DFT results

Within DFT (PBEsol), Co2SnGe2 (P-3m1) (on the lattice of Co2GaGe2) is found to have an e-ph resistivity at 300 K (I ∥ ab) of 30.37 uOhm cm, a phonon resistivity ρph parallel to c at T = 300 K of 36.23 uOhm cm, an e-ph coupling constant of 0.275 and a conduction-electron mean free path at 300 K of 7.572 nm.
rhombohedral ZrHfCSe (R3m) (fixed HfZrCS cell) was studied in DFT (PBEsol) (remark: doubtful), where its e-ph resistivity at 300 K (I ∥ ab) equals 20.65 uOhm cm, its phonon resistivity ρph parallel to c at T = 300 K equals 41.93 uOhm cm, its e-ph coupling constant equals 0.069 and its conduction-electron mean free path at 300 K equals 37.52 nm.
Within DFT (PBEsol), PtIn2 (I4/mcm) (on the lattice of RhIn2) is found to have an e-ph resistivity at 300 K (I ∥ ab) of 15.38 uOhm cm, a phonon resistivity ρph parallel to c at T = 300 K of 26.42 uOhm cm, an e-ph coupling constant of 0.877 and a conduction-electron mean free path at 300 K of 7.283 nm.
Within r2SCAN meta-GGA, LaAl3 (R-3m) is found to have an e-ph resistivity at 300 K (I ∥ ab) of 53.39 uOhm cm, a phonon resistivity ρph parallel to c at T = 300 K of 62.22 uOhm cm, an e-ph coupling constant of 0.628 and a conduction-electron mean free path at 300 K of 4.096 nm.